{"formula": "La4N2Te2S", "sg": "C2/m", "xc": "r2SCAN with spin–orbit coupling", "remark": "The undoped crystal's own electrons and holes change the coefficient by 10 μV/K or more up to 10¹⁹ per cm³ at 900 K, and the second set's often at heavier doping and lower temperature too. Those values hang on the gap, and on giving electrons and holes the same relaxation time. r2SCAN usually makes a gap too narrow. HSE06 gives these bands a gap of 1.10 eV", "S_undoped(600 K) [μV K⁻¹]": 32, "S_undoped(900 K) [μV K⁻¹]": -2}